First-principles data

According to r²SCAN+rVV10, Ag$_{3}$SbSe$_{4}$ (Pmn2$_{1}$, No. 31) has a mass-specific isochoric heat capacity at 298 K of 0.253 J/(g K).

According to r²SCAN+rVV10, Cs2P2Se6 (Immm) has a mass-specific isochoric heat capacity at 298 K of 0.288 J/(g K).

At the r²SCAN+rVV10 level, PtSe2F (P-1) shows a mass-specific isochoric heat capacity at 298 K of 0.248 J/(g K).

According to DFT (r2SCAN), AgY$_{3}$O$_{6}$ (P-1, No. 2) has a mass-specific isochoric heat capacity at 298 K of 0.424 J/(g K).

According to DFT (r2SCAN), CsH$_{2}$PO$_{3}$ (P2$_{1}$/c, No. 14) has a mass-specific isochoric heat capacity at 298 K of 0.467 J/(g K).

According to DFT (r2SCAN), LaYCu2O2Se2 (P4mm) has a mass-specific isochoric heat capacity at 298 K of 0.332 J/(g K).

At the r²SCAN+U level, Rb2KNi2F7 (I4/mmm) shows a mass-specific isochoric heat capacity at 298 K of 0.583 J/(g K).

According to r²SCAN+U, CoGaB$_{2}$O$_{6}$ (R-3, No. 148) has a mass-specific isochoric heat capacity at 298 K of 0.589 J/(g K).

According to r²SCAN+U, TiNa$_{3}$Cl$_{6}$ (P2$_{1}$/c, No. 14) has a mass-specific isochoric heat capacity at 298 K of 0.716 J/(g K).

According to r²SCAN+rVV10, Sn$_{2}$SeS (Pmn2$_{1}$, No. 31) has a mass-specific isochoric heat capacity at 298 K of 0.275 J/(g K).

According to DFT (r2SCAN), PdBi$_{2}$Li$_{8}$O$_{10}$ (C2/m, No. 12) has a mass-specific isochoric heat capacity at 298 K of 0.556 J/(g K).

At the r²SCAN+U level, Mo$_{3}$Ca$_{2}$O$_{8}$ (P-1, No. 2) shows a mass-specific isochoric heat capacity at 298 K of 0.504 J/(g K).

According to DFT (r2SCAN), CdLaSbO (P4/nmm, No. 129) has a mass-specific isochoric heat capacity at 298 K of 0.240 J/(g K).

At the r²SCAN+U level, Ca3MnO4 (C2/m) shows a mass-specific isochoric heat capacity at 298 K of 0.703 J/(g K).

At the r²SCAN+rVV10 level, tetragonal TmAgTe2 shows a mass-specific isochoric heat capacity at 298 K of 0.184 J/(g K).

According to DFT (r2SCAN), BaZnB2O5 (C2) has a mass-specific isochoric heat capacity at 298 K of 0.479 J/(g K).